[r2SCAN+SOC] orthorhombic MoSi8TiW2 (Cmmm, #65): cell volume V = 324.2 Å³, number of formula units Z = 2, volume per atom = 13.51 Å³
[revPBE] half-Heusler HfPdSn: cell volume V = 262.1 Å³, number of formula units Z = 4, volume per atom = 21.84 Å³
[r2SCAN+rVV10] orthorhombic BeCdTe4Zn2 (Pmn21, #31): cell volume V (16 atoms) = 448.6 Å³
[PBE] MgFe4As10 (R3m): cell volume V (hexagonal axes) = 918.9 Å³, number of atoms in the cell = 45, volume per atom = 20.42 Å³
[PET-OMat-S (machine-learned potential)] monoclinic Ni3PtSi4 (Pm, #6): cell volume V = 103.7 Å³, number of atoms in the cell = 8, volume per atom = 12.97 Å³
[PBEsol] trigonal AsKS2 (P-3m1, #164): cell volume V (4 atoms) = 90.22 Å³, volume per atom = 22.56 Å³
[PET-MAD-S 1.6 (machine-learned potential)] orthorhombic CdPbSe4Sn2 (Pmmm, #47): cell volume V = 214.0 Å³, number of formula units Z = 1
[r2SCAN] orthorhombic AsP2SbY4 (Cmmm, #65): cell volume V = 401.7 Å³, number of formula units Z = 2
[r2SCAN] hexagonal Ge2In3Mg3 (P63/mcm, #193): cell volume V = 352.0 Å³, number of formula units Z = 2
[HSE06+D3] monoclinic ordered W0.5Mo0.5Se2 (Pm, #6): cell volume V (24 atoms) = 486.1 Å³, volume per atom = 20.25 Å³
[r2SCAN] monoclinic IK5O6 (C2/m, #12): cell volume V = 412.8 Å³, number of atoms in the cell = 24, volume per atom = 17.20 Å³
[r2SCAN+rVV10] Ti2CO2 (C2/m): cell volume V = 229.2 Å³, number of atoms in the cell = 20
[r2SCAN] Ni2Ge (P63/mmc): cell volume V (6 atoms) = 69.00 Å³, volume per atom = 11.50 Å³
[LAK] cubic B6Gd (Pm-3m, #221): cell volume V (Z = 1) = 69.58 Å³, volume per atom = 9.940 Å³
[LDA] orthorhombic As2Ga2In2PSb (Pmm2, #25): cell volume V = 202.9 Å³, number of formula units Z = 1, volume per atom = 25.36 Å³
[r2SCAN] famatinite As4Ga3In: cell volume V = 385.3 Å³, number of formula units Z = 2
[LDA] orthorhombic GaN2Sc (Pna21, #33): cell volume V = 197.3 Å³, number of formula units Z = 4
[SevenNet-0 (machine-learned potential)] trigonal LuO3Sc (P3m1, #156): cell volume V (Z = 1) = 60.13 Å³
[r2SCAN] rhombohedral NRe3 (R3m, #160): cell volume V (hexagonal axes, 12 atoms) = 146.9 Å³, volume per atom = 12.24 Å³
[HSE06] tetragonal O3PbTh (P4/nmm, #129): cell volume V = 176.4 Å³, number of formula units Z = 2
[PBEsol] orthorhombic IrMoPtW (Pmmm, #47): cell volume V (4 atoms) = 59.12 Å³
[MACE-MPA-0 (machine-learned potential)] trigonal FePdPtTe6 (P312, #149): cell volume V (Z = 1) = 230.9 Å³
[r2SCAN] V2ReAl (P42/mmc): cell volume V = 110.0 Å³, number of atoms in the cell = 8
[PBEsol] tetragonal Co2ErGe2 (I4/mmm, #139): cell volume V (10 atoms) = 152.2 Å³